C1 Cd1 N2 (I-42d) (+0.75% biaxial strain parallel to (100)) was studied in r2SCAN (remark: without LO-TO splitting), where its highest optical phonon frequency at Γ equals 2073 1/cm.

As3 F1 Sr5 (I4/mcm) was studied in r²SCAN+rVV10 and r²SCAN, where its Fröhlich polaron constant α of conduction electrons equals 1.12, its e⁻ polaron binding energy equals 23 meV, its electron-polaron mass m_pol equals 0.26 m_0, its Fröhlich polaron coupling constant for holes equals 1.82, its hole polaron stabilization energy equals 38 meV and its m_pol (holes) equals 0.82 m_0.

S2 Sc3 Te2 (C2/m) was studied in PBEsol, where its density of states within about 0.2 eV of the Fermi energy equals 0.301 states/eV per atom, its G_VRH equals 36.68 GPa, its polycrystalline Young's modulus (Hill) equals 91.94 GPa, its Poisson's ratio (Hill) equals 0.253, its longitudinal acoustic velocity (polycrystalline average) equals 4.834 km/s and its transverse sound velocity vt of the polycrystalline aggregate equals 2.779 km/s.

Within DD-RSH-CAM, Ti on Zr's site in HfZrO4 (Cmmm) is found to have a zero-phonon line for hole capture in charge state -1 of 3.80 eV, a reorganization energy for hole capture by the q = -1 defect of 1.35 eV, a mean phonon energy of the q → q + 1 hole-capture transition with q = -1 of 76 meV, a Huang–Rhys factor S (lower bound, hole capture, q = -1) of 17.8 and a peak emission energy Eem for hole capture at charge -1 (if radiative) of 2.45 eV.

B1 H3 Li1 (C2/m) was studied in r2SCAN, where its E_hull equals 10 meV/atom, its cohesive energy per atom equals 3.33 eV per atom and its D_calc equals 0.95 g cm⁻³.

A V_Ta center in wolframite InTaO4 (in the growth regime where the defect forms most readily) was studied in r²SCAN with HSE06 band edges (remark: further charges may be stable), where its defect formation enthalpy with the Fermi energy at midgap equals 7.08 eV.

Within r2SCAN, Pd4ZnAl3 (R-3m) is found to have an average volume of palladium atoms by Bader partitioning of 20.5 Å³, an average volume of zinc atoms by Bader partitioning of 11.3 Å³ and an average volume of aluminum atoms by Bader partitioning of 6.6 Å³.

intermetallic Co5Ni2Ga (Amm2) was studied in r2SCAN, where its NN Co–Co separation equals 2.41 Å, its NN Ni–Ga separation equals 2.44 Å and its NN Co–Ni separation equals 2.46 Å.

bismuth indium tin bromide (BiInSnBr6) (P-31c) was studied in r²SCAN+rVV10 shifted to the HSE06 gap, where its long-wavelength refractive index equals 2.30, its high-frequency relative permittivity equals 5.27, its refractive index at a wavelength of 589 nm equals 2.55, its birefringence in the long-wavelength limit equals 0.005, its birefringence Δn at 589 nm equals 0.126 and its E_onset (direct absorption, α = 1/μm) equals 2.19 eV.

ZrVMo2N4 (P-1) was studied in r2SCAN, where its ΔHf equals -0.92 eV per atom.

Within MACE-MPA-0 (machine-learned potential), scheelite-type CaMoO4 (uniaxially strained by +2% along [001]) is found to have an energy difference ΔE with respect to the unstrained lattice of 1.476 meV/atom and a uniaxial stress (tension positive) of 1.695 GPa.

I41/a BaWO4(101) on Cmc21 Si2N2O(110) was studied in r²SCAN+rVV10, where its ideal work of separation (W_sep) equals 1.31 J m-2, its shortest interfacial contact distance equals 1.65 Å and its interface dipole equals -2.20 eV.

A substitutionally disordered alloy of Sr0.25Ca0.75Ta2O6 (Pnma) was studied in HSE06, where its separation between the VBM and the conduction-band edge close to wave vector (0, 0.25, 0) equals 5.32 eV.

La2 O2 Se1 (I4/mmm) (-0.5% biaxial strain parallel to (001)) was studied in PBEsol (remark: without LO-TO splitting), where its highest optical phonon frequency at Γ equals 457 1/cm.

Within r²SCAN + SOC, CuHgInTe3 (Cm) (remark: The undoped crystal's own electrons and holes change the coefficient by 10 μV/K or more up to 10¹⁹ per cm³ at 300 K, up to 10¹⁹ at 600 K and up to 10²⁰ at 900 K, and the second set's often at heavier doping and lower temperature too. Those values, of which some even have their sign reversed, hang on the gap, and on giving electrons and holes the same relaxation time. r2SCAN usually makes a gap too narrow. HSE06 gives these bands a gap of 0.34 eV) is found to have a S (undoped, third-best conducting axis, 300 K) of -102 μV K⁻¹, a S (undoped, third-best conducting axis, 600 K) of -96 μV K⁻¹ and a S (undoped, third-best conducting axis, 900 K) of -100 μV K⁻¹.

Within r²SCAN + SOC, electrons in Ta3Sb(PO4)6 (R3) (remark: The electrons are so heavy that they may hop rather than move in bands, which the calculation assumes) is found to have a maximum PF/τ at 300 K of 5.0 ×10¹⁰ W/(m K² s), a maximum PF/τ at 600 K of 4.3 ×10¹⁰ W/(m K² s) and a maximum PF/τ at 900 K of 3.6 ×10¹⁰ W/(m K² s).

Ca1 Fe1 La1 O6 Sn1 (Pc) was studied in r²SCAN+U, where its D_calc equals 6.01 g cm⁻³ and its formation energy with respect to competing phases equals 30 meV/atom.

RbSrBr3 (Cmcm) was studied in diffusion Monte Carlo on cohesion (with LDA's fixed nodes), where its diffusion Monte Carlo cohesive energy equals 3.68 eV per atom.

Within HSE06, lithium lead sulfide (Li2Pb2S3) (C2/m) is found to have a bulk modulus K of 28 GPa.

Within r²SCAN+rVV10 with HSE06 band edges, Cl on S's site in Hf2TiS6 (C2/m) (site 4i at 0.37 0 0.98, in the growth that favours it most) (remark: further charges may be stable) is found to have a defect formation enthalpy with the Fermi energy at midgap of -0.19 eV.

Within r²SCAN+rVV10, C22H18N4O4 (P-1) is found to have a C44 of 14.5 GPa, a C55 of 5.6 GPa, a C66 of 7.3 GPa, a C14 of 0.0 GPa, a C15 of 1.3 GPa and a C16 of 0.1 GPa.

Within OFR2, ordered TiSi0.75Ge0.25Te (I-42m) (remark: doubtful: it relaxed to a cell whose proportions differ from the given one's by over 8%) is found to have a density of states within about 0.4 eV of the Fermi energy of 0.329 states/eV per atom.

S1 Se1 Sn1 (C2/m) (calculated at 600 K) was studied in r²SCAN+rVV10, where its κ-weighted median phonon group velocity for transport along the most conductive direction equals 2.3 km/s and its κ-weighted median phonon lifetime for transport along the most conductive direction equals 8.2 ps.

As1 Cl5 Fr2 (I4mm) (-0.75% biaxial strain parallel to (001)) was studied in PBEsol, where its frequency of the lowest Γ-point optical mode (negative values denote imaginary frequencies) equals 29.72 1/cm, its mean clamped-ion dielectric constant equals 3.023, its directionally averaged long-wavelength refractive index equals 1.739 and its ne − no equals -0.124.